Calculated properties

PBEsol predicts that NdRuAsO (P4/nmm) has a volume of the unit cell (Z = 2) of 133.0 Å³. PET-MAD-S 1.6 (machine-learned potential) predicts that pyrochlore bismuth iridate has a conventional cell volume of 1111 Å³, a number of atoms in the cell of 88 and a volume per atom of 12.62 Å³. r2SCAN gives HfMoSi (Pnma) a cell volume V of 197.2 Å³, a number of formula units Z of 4 and a volume per atom of 16.44 Å³. r2SCAN predicts that LiAuF4 (P21/c) has a unit-cell volume of 146.2 Å³ and a number of atoms in the cell of 12.